Calculated properties

Task: estimate the DFT-r2SCAN result for the Fe-Co compound Fe5Co3 (No. 123).
Answer: unit-cell volume 91.76 Å³ and number of atoms in the cell 8

Task: estimate the TM result for Sc4Pt3Sn (Pmm2).
Answer: unit-cell volume 154.2 Å³, number of atoms in the cell 8 and volume per atom 19.28 Å³

Q: What does DFT-HSE06 give for CaPb2TeO6 (R3)?
A: The unit-cell volume (hexagonal axes) is 548.7 Å³ and the number of atoms in the cell is 30.

Q: What does rev-vdW-DF2 give for Nb2S3Se (No. 156)?
A: The unit-cell volume is 120.4 Å³, the number of formula units Z is 1 and the volume per atom is 20.06 Å³.

Q: What does r2SCAN+D4 give for La4Cs4SeS3Te4 (R3m)?
A: The unit-cell volume (hexagonal axes) is 1827 Å³, the number of atoms in the cell is 48 and the volume per atom is 38.06 Å³.

Task: estimate the optB86b-vdW result for Mg3Y3RhSi2 (magnesium yttrium rhodium silicide) (No. 189).
Answer: unit-cell volume 188.2 Å³ and number of atoms in the cell 9

Q: What does DFT-r2SCAN give for K4AgPu3O12 (potassium silver plutonium oxide) (No. 229)?
A: The unit-cell volume is 622.4 Å³ and the number of atoms in the cell is 40.

Q: What does DFT-r2SCAN give for CaLu2C6 (calcium lutetium carbide) (No. 12)?
A: The unit-cell volume is 241.9 Å³, the number of formula units Z is 2 and the volume per atom is 13.44 Å³.

Q: What does DFT-PBEsol give for the Pt-Ag compound Pt5Ag (No. 123)?
A: The unit-cell volume is 91.57 Å³ and the number of formula units Z is 1.

Task: estimate the DFT-r2SCAN result for Ge3As4 (I-43d).
Answer: unit-cell volume 649.8 Å³, number of formula units Z 4 and volume per atom 23.21 Å³

Q: What does DFT-HSE06 give for the Co-Pd compound CoPd3 (No. 221)?
A: The unit-cell volume (Z = 1) is 58.49 Å³.

Task: estimate the DFT-r2SCAN result for LaLuO3 (lanthanum lutetium oxide) (No. 11).
Answer: unit-cell volume 145.1 Å³ and number of formula units Z 2